Simulation summary

Crystal & Space group & Case & Method & Remark & Result \\
\hline
PdNi$_{2}$Al & P4/mmm, tetragonal & - & HSE06 hybrid DFT & - & softest optical mode frequency at q = 0 (negative if unstable) 153.4 cm-1 \\
Li$_{3}$IrF$_{7}$ & Cm, monoclinic & - & HSE06 hybrid DFT & - & highest Ir on-site moment magnitude within atom-centered spheres 0.53 μB \\
Hf$_{2}$TeS$_{6}$ & C2/m, monoclinic & p-type transport & r2SCAN with spin–orbit coupling & The undoped crystal's own electrons and holes change the coefficient by 10 μV/K or more up to 10¹⁸ per cm³ at 900 K, and the second set's often at heavier doping and lower temperature too. Those values hang on the gap, and on giving electrons and holes the same relaxation time. r2SCAN usually makes a gap too narrow. HSE06 gives these bands a gap of 1.75 eV & Seebeck coefficient at 900 K and a carrier concentration of 1e+18 cm⁻³ 719 μV/K; Seebeck coefficient at 900 K and a carrier concentration of 1e+19 cm⁻³ 530 μV/K; Seebeck coefficient at 900 K and a carrier concentration of 1e+20 cm⁻³ 332 μV/K; Seebeck coefficient at 900 K and a carrier concentration of 1e+21 cm⁻³ 138 μV/K \\
Sm$_{2}$Ti$_{2}$O$_{5}$S$_{2}$ & I4/mmm, tetragonal & - & r2SCAN meta-GGA & - & C$_{11}$ 262 GPa; C$_{12}$ 92.5 GPa; C$_{13}$ 99.3 GPa; C$_{33}$ 176 GPa; C$_{44}$ 49.0 GPa; C$_{66}$ 116 GPa \\
SbSAt & P2$_{1}$/m, monoclinic & - & GGA-PBEsol & - & VRH shear modulus G 5.02 GPa; Hill-averaged Young's modulus 13.37 GPa; ν$_{VRH}$ 0.330; longitudinal wave velocity of the polycrystalline aggregate 1.835 km s⁻¹; isotropic aggregate V$_{S}$ 0.924 km s⁻¹ \\
Rb2W2O7 & P21/c & - & r2SCAN meta-GGA & - & effective mass of electrons 1.70 mₑ \\
Ba$_{2}$SrSi$_{6}$O$_{12}$N$_{2}$ & P$\bar{3}$, trigonal & - & r2SCAN meta-GGA & - & average self-force constant of Ba 76 N/m; average self-force constant of Sr 86 N/m; average self-force constant of Si 726 N/m; average self-force constant of O 324 N/m; average self-force constant of N 493 N/m \\
MgHfSb & P4/nmm & - & PET-MAD-S 1.6 (machine-learned potential) & - & ΔE$_{f}$ -0.50 eV per atom \\
La$_{4}$Cu$_{4}$O$_{9}$ & Pmm2, orthorhombic & - & r2SCAN+U & - & ΔE$_{f}$ -2.49 eV per atom \\
hexagonal CeCo3B2 & P6/mmm, #191 & - & PBE+D3 & - & magnetic moment per atom 0.00 μB per atom \\
MgGa$_{2}$TiO$_{6}$ & R3, rhombohedral & - & r2SCAN meta-GGA & signs depend on the cell's orientation & electro-optic coefficient r$_{33}$ -4.58 pm/V; electro-optic coefficient r$_{11}$ -3.69 pm/V; electro-optic coefficient r$_{13}$ -0.98 pm/V; electro-optic coefficient r$_{22}$ 0.60 pm/V; electro-optic coefficient r$_{51}$ -0.37 pm/V; electro-optic coefficient r$_{41}$ -0.27 pm/V \\
P21/c La2Si2O7(011) on I41/a CaZnF4(001) & - & - & r2SCAN+rVV10 & - & work of separation (WoS) 1.28 J m-2; shortest nearest-neighbor distance across the interface 2.26 Å; dipole potential step across the interface -3.02 eV \\
CuPt-ordered In$_{0.5}$Ga$_{0.5}$P & R3m, rhombohedral & Mg at the Ga position, in the growth that favours it most & r2SCAN with HSE06 band edges & - & defect formation energy of the 0 charge state for E$_{F}$ at the valence band edge 0.92 eV; defect formation energy of the -1 charge state for E$_{F}$ at the valence band edge 0.96 eV \\
Y2Ir2Zn & C2/c & - & r2SCAN meta-GGA & - & real part of the dielectric function at 633 nm 1.3; imaginary part of the dielectric constant at a wavelength of 633 nm 19 \\
Ag$_{6}$NiF$_{8}$ & R$\bar{3}$, rhombohedral & - & r2SCAN+U & - & n(Ag 4d) per atom summed over filled states 9.9; occupied Ag 4d band centre relative to the VBM -1.20 eV; n(Ni 3d) per atom summed over filled states 8.2; occupied Ni 3d band centre relative to the VBM -2.33 eV; n(F 2p) per atom summed over filled states 5.7; occupied F 2p band centre relative to the VBM -3.60 eV \\
Cs$_{2}$Rb$_{3}$KCl$_{6}$ & C2/m, monoclinic & - & r2SCAN+rVV10 & - & energy above the hull (EAH) 28 meV per atom; atomization energy per atom 3.34 eV per atom; theoretical density 2.94 g/cm^3 \\
Ca$_{2}$NpPuP$_{4}$ & P2/m, monoclinic & - & r2SCAN meta-GGA & - & minimum neptunium–phosphorus bond distance d$_{min}$ 2.79 Å; minimum plutonium–phosphorus bond distance d$_{min}$ 2.80 Å; minimum calcium–phosphorus bond distance d$_{min}$ 2.96 Å \\
ordered W$_{2.5}$Mo$_{0.5}$Cr$_{2}$ & P4/mmm, tetragonal & - & r2SCAN meta-GGA & - & N(E$_{F}$) 0.48 per eV per atom \\
Sc$_{2}$NiSn & P2$_{1}$/m, monoclinic & - & r2SCAN meta-GGA & - & density of states at the Fermi level with spin-orbit coupling 0.35 per eV per atom \\
Ti$_{2}$VNi$_{3}$ & R$\bar{3}$m, rhombohedral & +1% uniaxial strain along [1-100] & r2SCAN meta-GGA & - & mean transverse strain ε$_{trans}$ -0.264 % \\
ScInSn & P2$_{1}$/c, monoclinic & - & r2SCAN meta-GGA & - & N(E$_{F}$) 0.37 per eV per atom \\
SrMg10Ag2 & Fmmm & - & r2SCAN meta-GGA & - & resistivity–mean free path product along the worst axis 14.5 ×10⁻¹⁶ Ω m² \\
Ca$_{2}$HfO$_{4}$ & Pbam, orthorhombic & - & r2SCAN shifted to the HSE06 gap & - & absorption threshold for vertical transitions at α = 1 μm⁻¹ 5.84 eV; calculated optical absorption onset relative to E$_{g}$ 0.38 eV; absorption threshold for vertical transitions at α = 10 μm⁻¹ 6.61 eV; α$_{dir}$(589 nm) 0.00 per μm; ideal PCE at 0.5 μm absorber thickness (direct transitions only) 0.0 % \\
ordered PbS$_{0.25}$Se$_{0.25}$Te$_{0.5}$ & Pmm2, orthorhombic & - & GGA-PBEsol & - & ΔE$_{f}$ -0.44 eV per atom \\
Ba2MnNbO6 & I4/mmm & - & r2SCAN+U & - & conduction-band density-of-states effective mass 2.1 mₑ; conduction band effective density of states N$_{c}$ at 300 K 7.5e+19 cm^-3; gap to the next-higher conduction band in the same spin channel 1.21 eV; hole effective mass m$_{p}$* 0.77 mₑ; effective hole mass for density of states calculations 1.9 mₑ; N$_{V}$ (300 K) 6.4e+19 cm^-3 \\
La$_{3}$Sb$_{2}$S & Fddd, orthorhombic & - & r2SCAN+rVV10 & - & intraband plasma frequency 2.98 eV; rms Fermi velocity ⟨v_F²⟩^(1/2) 5.67 ×10⁵ m/s; resistivity–mean free path product (ρλ) 32.3 ×10⁻¹⁶ Ω m²; smallest intraband plasma frequency 2.69 eV; plasma frequency along the direction where it is highest 3.17 eV; ρλ along the most favorable axis 28.6 ×10⁻¹⁶ Ω m² \\
InAl4Sb3As2 & I-4m2 & - & r2SCAN meta-GGA & - & hole effective mass (harmonic mean over directions) 0.198 mₑ \\
NbCo$_{3}$Ge$_{2}$ & P4/mmm, tetragonal & - & SevenNet-0 (machine-learned potential) & - & C44 2.11 GPa; ν$_{VRH}$ 0.477 \\
GeSbS & Pnna, orthorhombic & at 300 K & r2SCAN+rVV10 & - & phonon frequency below which 50% of the heat is carried for a grain size of 100 nm 36 cm-1; phonon frequency below which 90% of the heat is carried for a grain size of 100 nm 108 cm-1 \\
YMnRhSi2 & I-4m2 & - & r2SCAN meta-GGA & - & first-neighbor distance r(Si–Si) 2.39 Å; minimum manganese–silicon bond distance d$_{min}$ 2.43 Å; minimum rhodium–silicon bond distance d$_{min}$ 2.43 Å; minimum yttrium–silicon bond distance d$_{min}$ 3.05 Å \\
PuCo2 & Fd-3m & - & r2SCAN meta-GGA & - & magnetic moment per atom 2.24 μB per atom \\
Sr3MgSb2O9 & P-3m1 & electrons & r2SCAN with spin–orbit coupling & - & Seebeck coefficient at 300 K and a carrier concentration of 1e+18 cm⁻³ -340 μV/K; Seebeck coefficient at 300 K and a carrier concentration of 1e+19 cm⁻³ -157 μV/K; Seebeck coefficient at 300 K and a carrier concentration of 1e+20 cm⁻³ -44 μV/K \\